Computed values

Crystal	Space group	Theory	Remark	Net moment [μB/formula unit]
TbFe2SiC	Cmcm	DFT (r2SCAN)	4f moments left out	0.00
AgI	Pnma, #62	DFT (r2SCAN)	-	0.00